Computed values

Ir3B2 [Fdd2] was studied in DFT-PBEsol, where its conventional cell volume (40 atoms) equals 469.1 Å³ and its volume per atom equals 11.73 Å³.